First-principles data

Calculations on C$_{12}$H$_{18}$N$_8$O$_2$ [P$\bar{1}$, No. 2] with HSE06 yield a theoretical smallest direct gap of 5.11 eV and a theoretical band-gap energy (incl. SOC) of 5.06 eV.
Calculations on RbTl$_5$Cl$_6$ [C2/m, No. 12] with r²SCAN+rVV10 yield a nearest-neighbour Tl–Cl distance of 3.17 Å and a nearest-neighbour Rb–Cl distance of 3.21 Å.
With r²SCAN+U, we obtain for EuGe$_2$I$_6$ [C2/m, No. 12] an average europium spin moment with its induced spin polarisation included of 6.97 Bohr magnetons.
With r²SCAN, we obtain for Ca3Ta2O8 [I41/a] a bulk modulus K of 130 GPa.
With r²SCAN+rVV10, we obtain for orthorhombic Si$_2$CN$_4$(100) covered by cubic HfN(100) (remark: this method failed a lab check: work of separation) an interfacial work of separation of 1.93 J/m².
With r²SCAN, we obtain for Ti$_2$SbP [P6$_3$/mmc, No. 194] a formation energy from the elements of -1.01 eV/atom.
With r²SCAN, we obtain for Ni$_4$Si [I4/m, No. 87] a crystallographic density D$_x$ of 8.37 g/cm^3, an E$_{hull}$ (compound itself excluded from the hull) of 57 meV/atom, a cohesive energy of the solid of 4.95 eV/atom and a density of states at the Fermi level of 0.88 per eV per atom.
Calculations on CsRbV$_2$N$_4$ [F$\bar{4}$3m, No. 216] (+2% strain along the [110] axis, no transverse cell relaxation) with LDA yield a strain energy of 3.880 meV/atom and a σ (uniaxial, tension positive) of 3.525 GPa.